SCAN+rVV10 run on SnGeO4 [I-4m2], +1% isotropic strain within the (001) plane finished: volume = 12 Å^3/atom